r2SCAN+rVV10 gives cubic LiHoS2 (Fd-3m) a ΔH_f of -2.14 eV atom⁻¹. r2SCAN+rVV10 gives Cs6OCl4 (R-3c) a one-dimensional r.m.s. amplitude of vibration of cesium atoms at 0 K of 0.051 angstrom, a one-dimensional r.m.s. amplitude of vibration of oxygen atoms at 0 K of 0.074 angstrom and a one-dimensional r.m.s. amplitude of vibration of chlorine atoms at 0 K of 0.072 angstrom. PET-OMAD-S (machine-learned potential) gives tetragonal Mo6InSi (P4/mmm) a modulus of rigidity (Hill average) of 43.84 GPa, a VRH-averaged elastic modulus E of 123.4 GPa, an elastic tensor component C11 of 275.2 GPa, an elastic tensor component C12 of 182.2 GPa, an elastic tensor component C13 of 201.8 GPa and an elastic tensor component C33 of 264.8 GPa. DFT (LDA) gives monoclinic Ag2ZnSiSSe3 (Cm) a cell volume per atom of 22.1 Å^3/atom. DFT (r2SCAN) predicts that CuAuSb3 (P-6c2) has a bulk modulus of 74 GPa. DFT (r2SCAN) predicts that orthorhombic Ni2Si (under biaxial strain of -2.25% in the (100) plane) has an average DOS within approximately ±0.4 eV of the Fermi level of 0.353 states/eV per atom, an E_strain of 10.73 meV per atom and a mean biaxial stress (tension positive) of -7.015 GPa. r2SCAN+rVV10 predicts that monoclinic Tl3Ca2CeSe6 (C2/m) has an average Bader volume of Tl of 29.1 Å³, an average Bader volume of Ca of 14.0 Å³, an average Bader volume of Ce of 19.6 Å³ and an average Bader volume of Se of 34.6 Å³. hybrid DFT (HSE06) gives tetragonal Ti3GeO8 (I-42m) a cell volume per atom of 9.5 Å^3/atom.